DFT results

Within r²SCAN+U, AcNiRuO6 (space group P312) is found to have a sizes of spin moments (with spin-orbit coupling, Ru) of 1.50 μB.
La2MgRh3Sn4 (space group P-4m2) was studied in r2SCAN, where its electrons per atom (filled shells, La 5d) equals 2.1, its band centre from the Fermi level (filled shells, La 5d) equals -2.07 eV, its electrons per atom (filled shells, La 4f) equals 0.2, its band centre from the Fermi level (filled shells, La 4f) equals -1.49 eV, its electrons per atom (filled shells, Rh 4d) equals 8.5 and its band centre from the Fermi level (filled shells, Rh 4d) equals -2.17 eV.
Within r2SCAN, Cs3KCu2F9 (space group P-3m1) is found to have a hole mass (in the ab plane) of 39 m_e.
K2ZrTiO5 (space group Cmc21) was studied in r2SCAN, where its electron mass (along b) equals 4.2 m_e and its electron mass (along a) equals 5.4 m_e.
Ba2Zn3 (space group Immm) was studied in MACE-MPA-0 (machine-learned potential) (remark: without LO-TO splitting), where its highest zone-center phonon frequency equals 173 cm⁻¹.
Ba2MnNbO6 (space group I4/mmm) (at 300 K) was studied in r²SCAN+U, where its lattice thermal conductivity (a) equals 7.4 W/(m K), its lattice thermal conductivity (b) equals 7.4 W/(m K) and its lattice thermal conductivity (c) equals 5.0 W/(m K).
Sc2Fe3Sn (space group P-3m1) was studied in r2SCAN, where its density equals 6.25 g/cm³, its energy above competing phases equals 329 meV/atom, its cohesive energy equals 4.25 eV/atom and its states at Fermi level equals 0.82 per eV per atom.
Hf3Mo2Zn (space group Cmmm) was studied in r2SCAN, where its elastic constant (C11) equals 205 GPa, its elastic constant (C12) equals 94.9 GPa, its elastic constant (C13) equals 108 GPa, its elastic constant (C22) equals 230 GPa, its elastic constant (C23) equals 119 GPa and its elastic constant (C33) equals 232 GPa.
Within HSE06, In3SbSe2 (space group Immm) (at 0.5 GPa) (remark: without LO-TO splitting) is found to have a highest zone-center phonon frequency of 163 cm⁻¹.
C15H15FN2OS (space group Cc) was studied in r²SCAN+rVV10, where its gap slope with pressure equals -138 meV/GPa, its calculated gap slope with log volume equals 1.64 eV, its calculated least direct gap slope with log volume equals 1.84 eV and its hydrostatic bulk modulus equals 11.9 GPa.
NaPr2RuO6 (space group P21/c) was studied in r2SCAN, where its elastic constant (C46) equals -0.9 GPa.
Zr2RhIr3Si4 (space group P-4m2) was studied in r2SCAN, where its states at Fermi level with spin-orbit coupling equals 0.50 per eV per atom and its cohesive energy with spin-orbit coupling equals 6.42 eV/atom.